Simulation summary

Within r2SCAN+D3(BJ)-ATM, gamma′-GaSe is found to have a unit cell volume (hexagonal axes) of 297.5 Å³ and a number of formula units Z of 6. Within r2SCAN+rVV10, calcite CaCO3 is found to have a volume of the conventional unit cell (hexagonal axes, Z = 6) of 365.3 Å³. Ca2Rh3P [R-3m] was studied in PET-OMAD-S (machine-learned potential), where its conventional cell volume (hexagonal axes) equals 293.4 Å³, its number of formula units Z equals 3 and its volume per atom equals 16.30 Å³. Al2V4CO [P-3m1, no. 164] was studied in DFT (PBE), where its conventional cell volume equals 94.50 Å³, its number of atoms in the cell equals 8 and its volume per atom equals 11.81 Å³. Within DFT (PBE), rock-salt TaC [Fm-3m] is found to have a conventional cell volume (8 atoms) of 88.70 Å³ and a volume per atom of 11.09 Å³. In2MgSe4 [I422, no. 97] was studied in r2SCAN meta-GGA, where its unit cell volume equals 370.3 Å³ and its number of formula units Z equals 2. Within PET-OMat-S (machine-learned potential), VMgPBr [P4/mmm, no. 123] is found to have a cell volume (Z = 1) of 76.86 Å³. Within PBE0, MgCs2Cl4 [I4/mmm, no. 139] is found to have a unit cell volume (Z = 2) of 444.5 Å³ and a volume per atom of 31.75 Å³. Within MACE-MPA-0 (machine-learned potential), Al2In3Sb5 [Imm2, no. 44] is found to have a unit-cell volume of 668.1 Å³ and a number of formula units Z of 2. Within r2SCAN meta-GGA, Au3Nb [Cmcm, no. 63] is found to have a cell volume of 278.6 Å³ and a number of formula units Z of 4. Within vdW-DF-cx, PdRuO2 [R-3m, no. 166] is found to have a cell volume (hexagonal axes, Z = 3) of 135.6 Å³. Within r2SCAN meta-GGA, TaN [P-6, no. 174] is found to have a unit-cell volume (Z = 7) of 154.7 Å³. AlP [Cmc21] was studied in GFN1-xTB (tight binding), where its unit cell volume (Z = 4) equals 172.1 Å³. Within DFT (PBEsol), MoLi3O3H3 [R3, no. 146] is found to have a unit cell volume (hexagonal axes) of 293.3 Å³ and a number of formula units Z of 3. ZnGeF6 [P-31c] was studied in r2SCAN meta-GGA, where its conventional cell volume (Z = 2) equals 183.4 Å³. Within DFT (PBEsol), SnNbCa2O6 [I4/m, no. 87] is found to have a cell volume V of 256.6 Å³ and a number of atoms in the cell of 20.